r²SCAN gives La2Mg4FeRh [Amm2] an energy above hull of 122 meV/atom, a cohesive energy of 3.29 eV/atom, a states at Fermi level of 0.58 per eV per atom, an unenhanced Sommerfeld coefficient of 10.88 mJ/(mol K²) and a density of 4.73 g/cm³.